DFT results

According to LDA, MgZnCuInS4 (space group I-4) (shear strain of +4.5% between the [001] and [110] directions) has a calculated E_gap of 0.81 eV.
At the r²SCAN level, Mn2Fe3 (space group C2/c) shows a magnetic moment of 3.17 μ_B/atom.